Computed values

1. Li2Pd2In (space group P-3m1, No. 164): r2SCAN+rVV10 bulk modulus B_0 57 GPa
2. SrLa2Se4 (space group I-42d): r2SCAN+rVV10 bulk modulus B_0 62 GPa
3. CaSc4Al6O16 (space group C2/m): r2SCAN magnetic moment 0.00 μB per atom
4. Na2RaU2O7 (space group I4/mmm): r2SCAN+U largest on-site spin moment (sphere-integrated) 0.87 μB
5. LiYSe2 (space group P-3m1, No. 164): PBEsol (remark: without LO-TO splitting) highest optical phonon frequency at Γ 343 cm^-1
6. SrCaNi2In4 (space group Amm2): r2SCAN wavelength of the dip in reflectivity 650 nm, reflectance at the dip 48 %
7. Bi3TaO7 (space group C2221, No. 20): r2SCAN V_zz(Ta) 3.94 ×10²¹ V/m², asymmetry parameter of the electric field gradient at Ta 0.95, absolute value of eQV_zz/h at the tantalum nucleus 302 MHz, highest zero-field quadrupole resonance frequency of the Ta nuclei 58.4 MHz
8. TaPd3 (space group Pmmn, No. 59): r2SCAN density 13.59 g/cm3, mean nearest-neighbour (NN) spacing 2.749 Å, a-axis length 4.569 Å, b 5.500 Å, unit-cell parameter c 4.866 Å, average distance between Ta and its 12 nearest neighbours 2.783 Å